trigonal GaScYN3 (No. 156)
functional: LDA
unit cell volume (Z = 1): 67.95 Å³

NaCl-type TlBr
functional: PBEsol
unit cell volume: 282.2 Å³
number of atoms in the cell: 8

TiIrRhCu (F-43m)
functional: PBEsol
unit cell volume: 215.7 Å³
number of atoms in the cell: 16

tetragonal AuAgTa2Zr2 (No. 99)
functional: HSE06
unit cell volume (6 atoms): 115.2 Å³

tetragonal SrNa2SiS4 (No. 82)
functional: PET-MAD-S 1.6 (machine-learned potential)
unit cell volume (16 atoms): 398.8 Å³

hexagonal PdSrSb (No. 194)
functional: HSE06
unit cell volume: 165.1 Å³
number of formula units Z: 2

orthorhombic Mg2CaAsP (No. 65)
functional: r²SCAN
unit cell volume: 446.0 Å³
number of atoms in the cell: 20

cubic CuPt7 (No. 225)
functional: GFN1-xTB (tight binding)
unit cell volume: 537.6 Å³
number of atoms in the cell: 32

orthorhombic Al2Se3 (No. 44)
functional: HSE06
unit cell volume (Z = 2): 254.0 Å³

La2Pd3Pt9Sb2 (I4/mmm)
functional: PET-MAD-S 1.6 (machine-learned potential)
unit cell volume (Z = 2): 564.6 Å³

monoclinic LiBPO4F (No. 9)
functional: r²SCAN
unit cell volume (32 atoms): 353.0 Å³

BeHg4S5 (I-4)
functional: SevenNet-0 (machine-learned potential)
unit cell volume: 476.2 Å³
number of atoms in the cell: 20

Li16Hf8WMo7O48 (P1)
functional: r²SCAN+U
unit cell volume: 903.2 Å³
number of atoms in the cell: 80

cubic Rh3Ti (No. 221)
functional: vdW-DF-cx
unit cell volume (4 atoms): 55.12 Å³
volume per atom: 13.78 Å³

orthorhombic Zn4HgS4Te (No. 44)
functional: PET-OMat-S (machine-learned potential)
unit cell volume (20 atoms): 461.8 Å³

hexagonal Ag2Ba (No. 191)
functional: MACE-MPA-0 (machine-learned potential)
unit cell volume (3 atoms): 92.58 Å³